DFT results

strontium chromium copper arsenide SrCrCuAs2 [I-4m2, no. 119] by hybrid DFT (HSE06) => theoretical Eg (one spin channel) 1.32 eV
strontium iron titanium oxide Sr3FeTiO7 [I4mm, no. 107] by hybrid DFT (HSE06) => theoretical Eg (one spin channel) 2.27 eV
Eu2CuS3 [Pnma] by hybrid DFT (HSE06) => theoretical Eg (one spin channel) 2.24 eV
strontium chromium rhenium oxide Sr4CrRe2O12 [R-3m, no. 166] by hybrid DFT (HSE06) => theoretical Eg (one spin channel) 2.91 eV